Computed values

| Crystal | Space group | Theory | Remark | Alloy formation enthalpy from the P4/mmm parent compounds MoRu2Si and MoRh2Si [meV atom⁻¹] |
|---|---|---|---|---|
| Mo1 Rh1 Ru1 Si1 | I4/mmm | MS-PBEl | doubtful: the cell and its end members may not have kept one structure | -30.24 |